HfMoC [No. 156] by GGA-PBEsol -> conventional cell volume (Z = 1) 41.52 Å³
HfZrC₂ [No. 123] by PET-OMAD-S (machine-learned potential) -> cell volume 49.94 Å³, number of formula units Z 1
ordered Cs₀.₅Rb₁.₅PBr₅ [No. 25] by HSE06 -> cell volume V 606.8 Å³, number of atoms in the cell 16
TaSiC₂ [No. 156] by GGA-PBEsol -> cell volume V 48.77 Å³, number of formula units Z 1, volume per atom 12.19 Å³
Ni₆Cu₂C [No. 225] by LDA -> cell volume (Z = 4) 355.2 Å³
Ba₂TlNbO₆ [No. 148] by HSE06 -> cell volume V (hexagonal axes, 30 atoms) 443.4 Å³
Mg2GeTe4 [I-42m] by GGA-PBEsol -> conventional cell volume 477.3 Å³, number of atoms in the cell 14
VNiAl [No. 63] by r²SCAN -> unit cell volume 149.4 Å³, number of formula units Z 4, volume per atom 12.45 Å³
strontiofluorite (SrF₂) by GGA-PBEsol -> volume of the unit cell (Z = 4) 191.8 Å³, volume per atom 15.99 Å³
Ga3AlP4 [Cm] by MACE-MPA-0 (machine-learned potential) -> volume of the unit cell (16 atoms) 335.6 Å³, volume per atom 20.97 Å³
Mo₃C [No. 62] by HISS -> conventional cell volume 198.9 Å³, number of atoms in the cell 16
Nb₃S₄ [No. 176] by GGA-PBEsol -> volume of the unit cell (14 atoms) 263.4 Å³, volume per atom 18.81 Å³